When Rb2PtCd (Cmcm) is calculated with r2SCAN meta-GGA, the net magnetisation is 0.00 μB per formula unit. We ran r2SCAN meta-GGA on NaRuO3 (#163) and found that its net magnetisation is 0.00 μB per formula unit. When Ag2MgSiTe4 (I-4) is calculated with r²SCAN+rVV10, the net magnetisation is 0.00 μB per formula unit. We ran r2SCAN meta-GGA on ZnCoRhO4 (#74) and found that its net magnetisation is 0.00 μB per formula unit. We ran r2SCAN meta-GGA on NiCuZn (I4mm) and found that its net magnetisation is 0.00 μB per formula unit. When Cu2FeS3 (#9) is calculated with r2SCAN meta-GGA, the net magnetisation is 0.00 μB per formula unit. We ran r2SCAN meta-GGA on Ir6BeGa4Al (#12) and found that its net magnetisation is 0.00 μB per formula unit. When VMo2S4 (#12) is calculated with DFT (PBEsol) (remark: other calculations of this phase find no net moment), the net magnetisation is 1.61 μB per formula unit. When C7H3NO6U (#19) is calculated with r²SCAN+rVV10, the net magnetisation is 0.00 μB per formula unit. When Cs2CaH4 (#139) is calculated with r2SCAN meta-GGA, the net magnetisation is 0.00 μB per formula unit. We ran DFT (PBEsol) on Ni3WO6 (#146) (remark: other calculations of this phase find no net moment) and found that its net magnetisation is 2.0 μB per formula unit. We ran HSE06+D3 on Heusler Ni2MnSn (#225) and found that its net magnetisation is 4.6 μB per formula unit.